Computed values

r²SCAN+U gives Cu3NiO6 [Cmmm] a net magnetization of 0.21 μB per atom.

r²SCAN gives HgAcRbO3 [P21/m] an average Rb Bader charge of 0.84 e, an average Hg Bader charge of 0.77 e, an average Ac Bader charge of 2.24 e and an average O Bader charge of -1.28 e.